Computed values

formula, space group, system, method, result
CoBe8Ga, R-3m, spin-orbit: if heavy, DFT (r2SCAN), "electrical resistivity of a square nanowire 8 nm wide at 300 K (r2SCAN, with any SOC correction) 37.4 μΩ·cm"
intermetallic CaZn₁₀Al₂, "Fmmm, no. 69", -, DFT (r2SCAN), "electrical resistivity of a square nanowire 8 nm wide at 300 K (r2SCAN, with any SOC correction) 23.8 μΩ·cm; r2SCAN Drude scattering time τ of electrons at 300 K, including any SOC correction 9.7 fs; Ziman resistivity ρ_e-ph at T = 77 K (r²SCAN plus SOC correction, if any) 3.17 μΩ·cm; bare plasma frequency from the r2SCAN functional, after any correction for spin-orbit effects 5.49 eV; r2SCAN phonon-limited temperature coefficient of resistivity α at 300 K with any correction for spin-orbit coupling 0.354 % per K; maximum-to-minimum directional resistivity ratio from r2SCAN with any spin-orbit coupling correction 1.64"